First-principles data

Compound	Symmetry	Theory	Average plasma frequency ω_p [eV]
C11b molybdenum disilicide	-	r2SCAN, from the Fermi surface	2.32
Ba3Sn2	I4/mmm	r2SCAN+rVV10, from the Fermi surface	3.50